Task: estimate the r²SCAN+rVV10 result for Y2Zn2Tl (P4/mbm).
Answer: formation energy -0.5 eV/atom